Calculated properties

ThSnBr6 (space group P-1) | r2SCAN+rVV10 | cell volume V (16 atoms): 495.7 Å³ | volume per atom: 30.98 Å³
TiNb$_3$ (space group P4/mmm) | PET-MAD-S 1.6 (machine-learned potential) | volume of the unit cell: 71.71 Å³ | number of formula units Z: 1
W$_5$Ge (space group Cmmm) | DFT (PBEsol) | conventional cell volume: 185.3 Å³ | number of formula units Z: 2
Ag$_3$Mg$_2$SnS$_6$ (space group C2/m) | r2SCAN meta-GGA | unit cell volume (24 atoms): 456.5 Å³
Tl$_{16}$Hg$_7$OsTe$_{16}$ (space group P1) | r2SCAN+rVV10 | conventional cell volume: 1308 Å³ | number of atoms in the cell: 40
InGaAs$_2$ (space group P3m1) | DFT (PBE) | cell volume V: 106.8 Å³ | number of formula units Z: 1
BaSrIrO$_4$ (space group I4mm) | MACE-MPA-0 (machine-learned potential) | unit cell volume (Z = 2): 211.5 Å³
MoFe$_2$Rh (space group I4/mmm) | DFT (PBEsol) | unit cell volume: 97.65 Å³ | number of atoms in the cell: 8
CaLaTiNbO$_6$ (space group Cc) | r2SCAN meta-GGA | unit cell volume (80 atoms): 986.4 Å³
Al$_6$P$_5$Sb (space group Pmm2) | DFT (PBE) | volume of the conventional unit cell (12 atoms): 266.2 Å³
V$_3$PdCu$_3$Zn (space group P4mm) | DFT-LDA | conventional cell volume (8 atoms): 97.88 Å³
NdCr$_4$Al$_8$ (space group I4/mmm) | r2SCAN meta-GGA | volume of the unit cell: 430.8 Å³ | number of formula units Z: 2 | volume per atom: 16.57 Å³
rock-salt CdTe (space group Fm-3m) | r2SCAN meta-GGA | unit cell volume (Z = 4): 225.8 Å³
ordered Na$_{0.5}$Li$_{0.5}$RaAgAs$_2$ (space group C222) | PET-MAD-S 1.6 (machine-learned potential) | cell volume V: 495.3 Å³ | number of atoms in the cell: 20 | volume per atom: 24.77 Å³
MoPt$_2$Si$_3$ (space group Pmc2$_1$) | r2SCAN+rVV10 | cell volume (12 atoms): 175.3 Å³ | volume per atom: 14.61 Å³
Cd3Be3Se4Te2 (space group P3m1) | PET-MAD-S 1.6 (machine-learned potential) | unit cell volume: 295.4 Å³ | number of formula units Z: 1